Task: estimate the r2SCAN+rVV10 result for Si₀.₆₃Y₀.₂₅Al₀.₁₂O₁.₂₅N₀.₃₇ glass (remark: a learned potential made the glass; this method failed its lab check; its conductivities tend to be low).
Answer: Allen–Feldman thermal conductivity κAF at T = 600 K 1.07 W/m·K